Calculated properties

Task: estimate the r2SCAN result for Pb2GaHf4N2 in P-6m2.
Answer: cell volume V (Z = 1) 171.5 Å³